* trigonal sulphur (S) in P3221: r2SCAN+rVV10 unit cell volume (9 atoms) 213.8 Å³
* orthorhombic ZnGaPO in Pca21: DFT-PBEsol unit cell volume 247.8 Å³, number of formula units Z 4
* orthorhombic Cs2KOsO6 in Fmm2: DFT-r2SCAN unit cell volume 748.0 Å³, number of formula units Z 4
* monoclinic MgAg2SiS2TeSe in Cc: DFT-r2SCAN unit cell volume (Z = 4) 840.0 Å³, volume per atom 26.25 Å³